DFT results

At the DFT (r2SCAN) level, a random alloy of SrRuAsO6 (P-31m) shows a mean atomic volume of 13.2 Å³ per atom.